monoclinic TiV9O10 (titanium vanadium oxide) (space group C2/c, no. 15) / r2SCAN+U / total spin moment per formula unit 1.0 μB
monoclinic K3HgInTeS3 (space group P21/c, no. 14) / DFT (r2SCAN) / net magnetic moment 0.00 μB/formula unit
rhombohedral MnCr2SnO6 (manganese chromium tin oxide) (space group R3, no. 146) / TASK / total magnetic moment 1.0 μB per formula unit
tetragonal V2Co3Sn2 intermetallic (space group P-4m2, no. 115) / DFT (r2SCAN) / net magnetic moment 3.00 μB per formula unit
rhombohedral MnPtO3 (manganese platinum oxide) (space group R-3, no. 148) / DFT-PBEsol / magnetic moment 0.00 μB/formula unit
monoclinic AgMnO2 (silver manganese oxide) (space group P2/c, no. 13) / DFT (r2SCAN) (remark: another spin order may be lower) / total spin moment per formula unit 0.52 μB
cubic PdSnF6 (palladium tin fluoride) (space group Fm-3m, no. 225) / DFT (r2SCAN) / total magnetic moment per formula unit 0.00 μB
hexagonal Laves phase YOs2 / RPBE / magnetic moment 0.00 μB/formula unit
monoclinic Mg2VO3 (magnesium vanadium oxide) (space group C2/m, no. 12) / r2SCAN+U / net moment per formula unit 0.00 μB
orthorhombic RbCeCuSe3 (rubidium cerium copper selenide) (space group Cmcm, no. 63) / r2SCAN+rVV10 / magnetic moment per formula unit 0.00 μB
triclinic NiRhF7 (nickel rhodium fluoride) (space group P-1, no. 2) / r2SCAN+U / magnetic moment 0.00 μB/formula unit
CoGa (space group P213) / DFT (r2SCAN) / net magnetic moment 0.96 μB/formula unit
Mo2Br7Cl (space group Cm) / hybrid DFT (HSE06) (remark: another spin order may be lower) / total magnetic moment 2.0 μB/formula unit
BeAs (space group I4/mmm) / DFT (r2SCAN) / total magnetic moment per formula unit 0.00 μB
Li4Ir3SnC (space group P3) / DFT (r2SCAN) / total magnetic moment 0.00 μB/formula unit
triclinic BeFe8Ga7Te8O48 (space group P1, no. 1) / hybrid DFT (HSE06) (remark: the magnetic order is undecided) / total spin moment per formula unit 1.00 μB
Rb2Bi2(SeO3)3F2 (space group Cm) / DFT (r2SCAN) / total spin moment 0.00 μB/formula unit
BaPdBi (space group P213) / DFT (r2SCAN) / net magnetic moment per formula unit 0.00 μB
hexagonal BaAu2H (barium gold hydride) (space group P-6m2, no. 187) / DFT (r2SCAN) / total spin moment 0.00 μB/formula unit
rock-salt cerium nitride / HSE06+D3 / magnetic moment 0.99 μB/formula unit
cubic VMnRu2 intermetallic (space group Fm-3m, no. 225) / DFT-PBE / magnetic moment 3.94 μB per formula unit
hexagonal MoAu2 intermetallic (space group P6/mmm, no. 191) / r2SCAN+SOC (remark: other calculations of this phase find no net moment) / total magnetic moment 0.90 μB per formula unit
rhombohedral Tl2SrSe2 (thallium strontium selenide) (space group R-3m, no. 166) / r2SCAN+rVV10 / net magnetic moment per formula unit 0.00 μB
rhombohedral GaAl3O6 (gallium aluminum oxide) (space group R3, no. 146) / DFT (r2SCAN) / magnetic moment 0.00 μB/formula unit
LiNbO3-type NiPbO3 / DFT (r2SCAN) / total spin moment 0.00 μB per formula unit
tetragonal dicalcium hexaborate (space group P4bm, no. 100) / DFT (r2SCAN) / net magnetic moment 0.00 μB per formula unit
orthorhombic Mn2C (manganese carbide) (space group Pnnm, no. 58) / DFT (r2SCAN) / net magnetic moment 5.31 μB/formula unit
hexagonal Hf2TeSe (space group P-6m2, no. 187) / r2SCAN+rVV10 / net magnetic moment per formula unit 0.00 μB
orthorhombic KVHFCl2 (space group Pmmm, no. 47) / hybrid DFT (HSE06) (remark: another spin order may be lower) / total magnetic moment 2.00 μB/formula unit
rhombohedral Li8InO6 (lithium indium oxide) (space group R-3, no. 148) / DFT (r2SCAN) / total spin moment 1.00 μB/formula unit
Ti5Nb (space group Cm) / DFT (r2SCAN) / total magnetic moment 0.00 μB per formula unit
tetragonal EuPd2Si2 (europium palladium silicide) (space group P4/nmm, no. 129) / hybrid DFT (HSE06) (remark: another spin order may be lower) / magnetic moment 7.09 μB/formula unit